We ran r2SCAN+SOC on electron transport in α-CuInSe2 (remark: The undoped crystal's own electrons and holes change the coefficient by 10 μV/K or more up to 10¹⁸ per cm³ at 300 K, up to 10¹⁸ at 600 K and up to 10¹⁹ at 900 K, and the second set's often at heavier doping and lower temperature too. Those values hang on the gap, and on giving electrons and holes the same relaxation time. r2SCAN can close a real gap) and found that its Seebeck coefficient S at T = 900 K and doping concentration 1e+18 cm⁻³ is -62 μV/K and its Seebeck coefficient S at T = 900 K and doping concentration 1e+19 cm⁻³ is -83 μV/K.
When triclinic Ag4Br5Cl2 [P-1, triclinic] is calculated with r2SCAN+rVV10, the Ag-4d N(E_F) per eV per Ag atom is 0.38, the Br-4p N(E_F) per eV per Br atom is 0.50 and the Cl-3p N(E_F) per eV per Cl atom is 0.46.
When orthorhombic Mg2CoZn [Imm2, orthorhombic] is calculated with r2SCAN, the atomic volume is 16 Å3/atom.
When tetragonal SmCoSi [P4/nmm, tetragonal] is calculated with PBEsol, the E_form is -0.7 eV atom⁻¹.
We ran r2SCAN on La2TcN3 [Immm] (no spin) and found that its compression modulus is 161 GPa.
We ran r2SCAN+rVV10 on monoclinic NdBN2 [P21, monoclinic] and found that its E_form is -1.5 eV atom⁻¹.
When tetragonal Rb2CuBr5 [I4mm, tetragonal] is calculated with r2SCAN+rVV10, the E_form is -1.2 eV atom⁻¹.
We ran r2SCAN+rVV10 with HSE06 band edges on the palladium(001)/fluorite-structured strontium fluoride (111) interface and found that its Schottky barrier to the conduction band is 4.11 eV.
We ran r2SCAN on rhombohedral Cu6MgS6 [R-3m, rhombohedral] and found that its Cu-3d N(E_F) per eV per Cu atom is 0.38 and its S-3p N(E_F) per eV per S atom is 0.40.
We ran r2SCAN on tetragonal LiAg4 [I4/mmm, tetragonal] and found that its compression modulus is 67 GPa.
When triclinic C20H18F4N2NiO6 [P-1, triclinic] is calculated with r2SCAN+rVV10 and HSE06, the maximum polar LO phonon wavenumber is 3237 1/cm.
When rhombohedral NaNdSe2 [R-3m, rhombohedral] (300 K) is calculated with r2SCAN+rVV10, the lattice thermal conductivity κ_L in the a direction is 4.5 W/(m·K), the LTC along the b-axis is 4.5 W/(m·K) and the lattice thermal conductivity along [001] is 1.5 W/(m·K).
We ran r2SCAN+rVV10 on orthorhombic KBaPS4 [Pnma, orthorhombic] and found that its mean K Bader volume is 22.8 Å3, its mean Ba Bader volume is 25.9 Å3, its mean P Bader volume is 9.8 Å3 and its mean S Bader volume is 32.7 Å3.
When orthorhombic V5Fe [Cmmm, orthorhombic] is calculated with r2SCAN, the unit-cell parameter a is 4.149 angstrom, the lattice parameter b is 8.834 angstrom, the lattice parameter c is 4.095 angstrom, the calculated density is 6.871 g/cm³ and the avg. NN distance r_NN is 2.500 angstrom.
When hexagonal Hf2PdZn3 [P6/mmm, hexagonal] is calculated with r2SCAN, the d_NN(Zn–Zn) is 2.46 angstrom, the d_NN(Pd–Zn) is 2.54 angstrom, the d_NN(Hf–Zn) is 2.90 angstrom and the d_NN(Hf–Pd) is 2.93 angstrom.
When Ag2CuSbTe4 [I-42m] is calculated with r2SCAN+rVV10, the shear modulus is 12.1 GPa, the E is 33.6 GPa, the Poisson's coefficient ν is 0.39, the calculated density is 6.16 g/cm³, the K is 49.3 GPa and the universal anisotropy is 0.77.
When electron transport in trigonal CaAl12Si4O27 [P-3, trigonal] is calculated with HSE06+SOC, the maximum power factor divided by relaxation time at 300 K is 2.7 ×10¹⁰ W/(m K² s), the maximum power factor divided by relaxation time at 600 K is 8.3 ×10¹⁰ W/(m K² s) and the maximum power factor divided by relaxation time at 900 K is 15 ×10¹⁰ W/(m K² s).
When triclinic Sn3Bi3Sb [P-1, triclinic] is calculated with r2SCAN+rVV10, the electronic density of states at the Fermi level N(E_F) is 0.48 per eV per atom.
We ran r2SCAN+rVV10 on orthorhombic BaLaCuSe3 [Pnma, orthorhombic] and found that its centre of gravity of the occupied Cu 3d states with respect to the top of the valence band is -1.85 eV, its number of electrons in occupied 4p states per Se atom is 5.0 and its centre of gravity of the occupied Se 4p states with respect to the top of the valence band is -2.65 eV.
We ran r2SCAN+SOC on GaCr4Te8 [F-43m] and found that its orbital moment of Cr for a-axis magnetisation is 0.010 μ_B.
When orthorhombic ScZr2Rh5 [Pbam, orthorhombic] is calculated with r2SCAN, the plasma energy ħω_p is 3.25 eV, the rms electron group velocity at E_F is 3.19 ×10⁵ m/s, the electrical resistivity times electron MFP is 16.6 ×10⁻¹⁶ Ω m², the minimum plasma energy ħω_p is 2.33 eV, the Drude plasma energy (maximum over directions) is 3.75 eV and the ρλ product along the best axis is 13.6 ×10⁻¹⁶ Ω m².
We ran r2SCAN on trigonal Sr3Cu2IrO9 [P-3m1, trigonal] and found that its mean Sr Bader volume is 15.5 Å3, its mean Cu Bader volume is 7.3 Å3, its mean Ir Bader volume is 10.1 Å3 and its mean O Bader volume is 11.8 Å3.
We ran r2SCAN on tetragonal Sc2Ru5GaB2 [P4/mbm, tetragonal] and found that its plasma energy ħω_p is 3.64 eV, its rms electron group velocity at E_F is 2.90 ×10⁵ m/s, its electrical resistivity times electron MFP is 12.8 ×10⁻¹⁶ Ω m², its minimum plasma energy ħω_p is 2.31 eV, its Drude plasma energy (maximum over directions) is 5.39 eV and its ρλ product along the best axis is 6.77 ×10⁻¹⁶ Ω m².
We ran r2SCAN on triclinic Ag13In2 [P-1, triclinic] and found that its principal EFG component V_zz at the In site is 2.02 ×10²¹ V/m², its η of the EFG at In is 0.49, its unsigned quadrupole coupling constant (QCC) of In is 37.8 MHz and its highest-frequency In NQR line is 6.17 MHz.